Simulation summary

plutonium monosilicide (space group Fm3̄m); LDA (remark: not the ground state); unit cell volume 177.4 Å³; number of formula units Z 4; volume per atom 22.17 Å³
NiAs-type PtSn; LAK; unit cell volume (4 atoms) 85.40 Å³
CsCl-type AgSc; r²SCAN; unit cell volume (2 atoms) 39.92 Å³
SrBiCoSbO6 (space group R3); r2SCAN+U; unit cell volume (hexagonal axes) 388.5 Å³; number of atoms in the cell 30; volume per atom 12.95 Å³
K₂S₃SeZnZr (space group Cm); r²SCAN; unit cell volume (Z = 2) 388.3 Å³
Y3Co2B2N3 (space group I4/mmm); r²SCAN; unit cell volume 238.0 Å³; number of atoms in the cell 20
AlNi₂Tm₂ (space group Immm); r²SCAN; unit cell volume 177.9 Å³; number of atoms in the cell 10
silicon disulfide (space group Pnnm); GGA-PBEsol; unit cell volume 99.61 Å³; number of atoms in the cell 6
OSc₃ (space group R3̄c); r²SCAN; unit cell volume (hexagonal axes, 24 atoms) 429.4 Å³; volume per atom 17.89 Å³
Ge₃SeTe₂ (space group P3̄m1); r2SCAN+rVV10; unit cell volume (6 atoms) 147.5 Å³; volume per atom 24.59 Å³
CeSb₂Se₆Tl₃ (space group C2/m); r2SCAN+rVV10; unit cell volume 700.3 Å³; number of atoms in the cell 24
Ag₃Co₅ (space group Pmm2); GGA-PBEsol; unit cell volume 102.9 Å³; number of atoms in the cell 8
Al₁₀TaW (space group P312); EAM (force field); unit cell volume (Z = 1) 202.2 Å³
Sn2Ge2SSe3 (space group Pm); rev-vdW-DF2; unit cell volume 198.5 Å³; number of formula units Z 1
C₄NbSi₃ (space group P3m1); GGA-PBEsol; unit cell volume (16 atoms) 179.7 Å³
TaV₃ (space group Fm3̄m); r2SCAN+SOC; unit cell volume (16 atoms) 231.9 Å³; volume per atom 14.50 Å³
BiLiO₂ (space group Cc); r2SCAN+rVV10; unit cell volume 222.9 Å³; number of formula units Z 4
Ag₂F₅Rb₂ (space group P4/mmm); r²SCAN; unit cell volume (9 atoms) 161.8 Å³
KSb2 (space group C2/m); PET-OMat-S (machine-learned potential); unit cell volume (Z = 4) 482.9 Å³
potassium hydrosulfide (space group P4/nmm); r²SCAN; unit cell volume 134.7 Å³; number of atoms in the cell 6
4H-gallium selenide; rev-vdW-DF2; unit cell volume (16 atoms) 399.4 Å³
Ba₃Cs₂Mo₃O₂₀Re₂ (space group Cc); r²SCAN; unit cell volume (120 atoms) 2185 Å³
CdO₂Sn (space group P4mm); LDA; unit cell volume 64.22 Å³; number of atoms in the cell 4
B₆GaO₁₈Sr₆Y (space group R3̄); r²SCAN; unit cell volume (hexagonal axes) 1175 Å³; number of formula units Z 3
BaSrPb2O6 (space group P4mm); r²SCAN; unit cell volume 155.9 Å³; number of atoms in the cell 10
alpha-MgH2 (space group P42/mnm); WC; unit cell volume (6 atoms) 60.06 Å³
Cu₄Ge₄Sm₃ (space group Immm); r²SCAN; unit cell volume (22 atoms) 400.0 Å³
Co₅NiSe₈ (space group F4̄3m); r²SCAN; unit cell volume 970.5 Å³; number of atoms in the cell 56
In2PSb (space group R3m); GGA-PBEsol; unit cell volume (hexagonal axes) 358.0 Å³; number of formula units Z 3; volume per atom 29.83 Å³
AlCo₂Ni (space group Fm3̄m); SevenNet-0 (machine-learned potential); unit cell volume (16 atoms) 180.9 Å³; volume per atom 11.31 Å³
I₆SnTlY (space group P312); LDA; unit cell volume 367.2 Å³; number of formula units Z 1; volume per atom 40.80 Å³
Bi4P2Te5Se (space group P3m1); optB88-vdW; unit cell volume 374.6 Å³; number of formula units Z 1